DFT results

non-crystalline HfO2–Y2O3–Al2O3–TiO2 (62.3 mol% HfO2, 22.7 mol% Y2O3, 7.1 mol% Al2O3, 7.8 mol% TiO2); r²SCAN+rVV10 (remark: a learned potential made the glass); harmonic heat capacity (100 K): 0.143 J/(g K); harmonic heat capacity (150 K): 0.217 J/(g K); harmonic heat capacity (200 K): 0.274 J/(g K); harmonic heat capacity (250 K): 0.317 J/(g K); harmonic heat capacity (300 K): 0.348 J/(g K); harmonic heat capacity (400 K): 0.387 J/(g K)
non-crystalline Ge40Se35Ga25; r²SCAN+rVV10 (remark: a learned potential made the glass); harmonic heat capacity (100 K): 0.220 J/(g K); harmonic heat capacity (150 K): 0.272 J/(g K); harmonic heat capacity (200 K): 0.296 J/(g K); harmonic heat capacity (250 K): 0.310 J/(g K); harmonic heat capacity (300 K): 0.317 J/(g K); harmonic heat capacity (400 K): 0.325 J/(g K)
amorphous Ta52Ti21Ge20Nb7 oxide; r²SCAN+rVV10 (remark: a learned potential made the glass); harmonic heat capacity (100 K): 0.154 J/(g K); harmonic heat capacity (150 K): 0.230 J/(g K); harmonic heat capacity (200 K): 0.289 J/(g K); harmonic heat capacity (250 K): 0.334 J/(g K); harmonic heat capacity (300 K): 0.368 J/(g K); harmonic heat capacity (400 K): 0.415 J/(g K)
a-W75Zr25; r2SCAN meta-GGA (remark: a learned potential made the glass; some cells are partly ordered); harmonic heat capacity (500 K): 0.153 J/(g K); harmonic heat capacity (600 K): 0.154 J/(g K)
a-Ta76Ti24; r2SCAN meta-GGA (remark: a learned potential made the glass; some cells are partly ordered); harmonic heat capacity (500 K): 0.165 J/(g K); harmonic heat capacity (600 K): 0.166 J/(g K)
non-crystalline Se43Si32Ge25; r²SCAN+rVV10 (remark: a learned potential made the glass); harmonic heat capacity (500 K): 0.392 J/(g K); harmonic heat capacity (600 K): 0.396 J/(g K)
non-crystalline SiO2–B2O3–ZrO2 (64.6 mol% SiO2, 22 mol% B2O3, 13.4 mol% ZrO2); r²SCAN+rVV10 (remark: a learned potential made the glass; the cells have voids); harmonic heat capacity (500 K): 0.928 J/(g K); harmonic heat capacity (600 K): 0.994 J/(g K)
a-Cu50Ti50; r2SCAN meta-GGA (remark: a learned potential made the glass); harmonic heat capacity (100 K): 0.269 J/(g K); harmonic heat capacity (150 K): 0.348 J/(g K); harmonic heat capacity (200 K): 0.387 J/(g K); harmonic heat capacity (250 K): 0.407 J/(g K); harmonic heat capacity (300 K): 0.419 J/(g K); harmonic heat capacity (400 K): 0.431 J/(g K)